Calculations on cubic CsUO3 (space group Pm-3m) with r2SCAN+U yield a size of the spin moment per uranium atom with spin-orbit interaction included of 0.89 μ_B.